Crystal & Symmetry & System & Functional & Wavenumber below which vibrational modes carry 50% of the heat current [cm⁻¹] & Wavenumber below which vibrational modes carry 90% of the heat current [cm⁻¹] \\
\hline
HfBa$_{4}$As$_{4}$ & P4$_{2}$/nmc, No. 137 & T/K = 600 & r²SCAN+rVV10 & 25 & 71 \\
monoclinic silicon arsenide & - & T/K = 600 & r²SCAN+rVV10 & 60 & 132 \\
double perovskite NbCoSr$_{2}$O$_{6}$ & Fm$\bar{3}$m, No. 225 & T/K = 300 & r²SCAN+U & 136 & 355 \\
CrAl$_{2}$S$_{4}$ & I$\bar{4}$, No. 82 & T/K = 600 & r²SCAN & 52 & 136 \\
La$_{2}$N$_{2}$Se & C2/c, No. 15 & T/K = 300 & r²SCAN & 56 & 171 \\
MgBaSi & Pnma, No. 62 & T/K = 300 & r²SCAN & 43 & 96 \\
CrSbO4 & Cmmm & at 600 K & r²SCAN+U & 117 & 301 \\
Mg$_{2}$Sr$_{2}$P$_{3}$ & C2/m, No. 12 & T/K = 600 & r²SCAN & 51 & 164 \\
AlNaK$_{2}$P$_{2}$ & Ibam, No. 72 & T/K = 300 & r²SCAN+rVV10 & 55 & 176 \\
LiErW2O8 & P2/c & at 300 K & r²SCAN & 62 & 392 \\
WBa$_{2}$O$_{3}$F$_{4}$ & Cc, No. 9 & T/K = 300 & r²SCAN & 41 & 402 \\
RhBaAsO$_{6}$ & P312, No. 149 & T/K = 300 & r²SCAN & 67 & 198 \\